[HSE06] Ni4Nb2O9 (Pbcn), Nb 3d5/2 core level: VBM-referenced binding energy (BE) = 203.57 eV
[r²SCAN+rVV10 with HSE06 band edges] K2TeI6 (P21/c, monoclinic), Sr_K, in equilibrium with the phases into which the crystal would decompose (remark: further charges may be stable): formation energy (EF = Eg/2) = 0.37 eV
[r²SCAN+rVV10] NaCl-type PrBi: position of the reflectivity dip = 650 nm, R at the reflectance dip = 40 %
[PBEsol] Na2CaSnSTe3 (Cm, monoclinic), +2% biaxial strain in the (100) plane: min. optical phonon freq. at Γ (imag. as negative) = 25.81 cm⁻¹
[r²SCAN+rVV10 with HSE06 band edges] Fd-3m LuIr2(110)/Pca21 ZrO2(110), lattice match 2 (remark: this method failed a lab check: a barrier's change between two metals on one substrate): barrier height ΦBn = 1.58 eV, barrier height ΦBp = 3.93 eV
[r²SCAN+rVV10] Sn(100)–fluorite-type NiSi2(111) interface: work of separation (WoS) = 1.34 J/m2, work of adhesion (lesser of the work of separation and twice the metal surface energy) = 1.19 J/m2, contact angle θ = 0 deg, separation between the metal and substrate slabs = 2.36 Å
[r²SCAN+rVV10] C3H5KN4O3S (P21/c, monoclinic): electron effective mass along the c axis = 4.3 m_0, electron mass parallel to the b-axis = 11 m_0
[r2SCAN] Y2PdZn4Ga3 (P-4m2): worst-axis ρ0λ = 15.4 ×10⁻¹⁶ Ω m²
[r2SCAN] LaYSbAs (R3m, rhombohedral): formation enthalpy = -1.63 eV per atom
[r2SCAN] K3Ag2ZnF9 (C2/m, monoclinic): energy above the convex hull = 16 meV atom⁻¹, cohesion energy = 3.47 eV per atom, density = 4.17 g/cm³
[r²SCAN+rVV10 with HSE06 band edges] chalcopyrite CdSnP2 (I-42d), P on Cd's site: trap level Et − Ev (+2/+3) = 0.05 eV, trap depth Ec − Et (+2/+3) = 1.15 eV, trap level Et − Ev (+1/+2) = 0.27 eV, trap depth Ec − Et (+1/+2) = 0.93 eV, trap level Et − Ev (0/+1) = 1.02 eV, trap depth Ec − Et (0/+1) = 0.18 eV
[r²SCAN+rVV10] PrSnGe (Cmcm) (remark: 4f moments left out): net magnetization = 0.00 μB per atom